{"compound": "NaBiTi2O6", "space_group": "P4/mmm, no. 123", "method": "PBEsol", "volume of the conventional unit cell (10 atoms) [Å³]": 115.1}
{"compound": "WMo3CrC5", "space_group": "Amm2, no. 38", "method": "r2SCAN", "unit cell volume (Z = 2) [Å³]": 200.1}
{"compound": "MgHg2Zn5Te8", "space_group": "P3m1, no. 156", "method": "PET-OMAD-S+D3(BJ) (machine-learned potential)", "volume of the unit cell (16 atoms) [Å³]": 465.7, "volume per atom [Å³]": 29.11}
{"compound": "Ca3PbS4", "space_group": "P4/mmm", "method": "HSE06", "unit cell volume (8 atoms) [Å³]": 193.1}
{"compound": "wurtzite CdTe", "space_group": "P63mc", "method": "bond-order (force field)", "conventional cell volume (Z = 2) [Å³]": 136.3}
{"compound": "TiS3", "space_group": "P2_1/m, no. 11", "method": "r2SCAN+D3(BJ)", "volume of the conventional unit cell [Å³]": 147.3, "number of formula units Z": 2, "volume per atom [Å³]": 18.41}
{"compound": "HfNb2C3", "space_group": "P-3m1, no. 164", "method": "r2SCAN", "unit cell volume [Å³]": 69.81, "number of formula units Z": 1}
{"compound": "Ag8Hg3RhSn4Se16", "space_group": "Cm", "method": "r2SCAN", "unit-cell volume [Å³]": 1775, "number of atoms in the cell": 64}
{"compound": "LiNbO3-type MgSnO3", "method": "vdW-DF-cx", "conventional cell volume (hexagonal axes, Z = 6) [Å³]": 337.8, "volume per atom [Å³]": 11.26}
{"compound": "Nb6GaBi", "space_group": "Pm-3, no. 200", "method": "PBEsol", "cell volume V (8 atoms) [Å³]": 142.5}
{"compound": "CdO", "space_group": "Fm-3m", "method": "CHGNet 0.3.0 (machine-learned potential)", "cell volume V (Z = 4) [Å³]": 109.2, "volume per atom [Å³]": 13.65}
{"compound": "VNb2CN2", "space_group": "I4/mmm, no. 139", "method": "PBEsol", "volume of the conventional unit cell [Å³]": 121.4, "number of formula units Z": 2}
{"compound": "Ga6P5Sb", "space_group": "Cm", "method": "HSE06", "volume of the conventional unit cell (Z = 2) [Å³]": 521.6, "volume per atom [Å³]": 21.73}
{"compound": "ZnO", "space_group": "R3m, no. 160", "method": "BEEF-vdW", "cell volume (hexagonal axes) [Å³]": 377.8, "number of atoms in the cell": 30, "volume per atom [Å³]": 12.59}
{"compound": "NbTe", "space_group": "P6_3/mmc, no. 194", "method": "WC", "unit cell volume [Å³]": 92.01, "number of formula units Z": 2}
{"compound": "Nb4Cu", "space_group": "Fmmm, no. 69", "method": "HSE06", "cell volume (Z = 4) [Å³]": 334.2}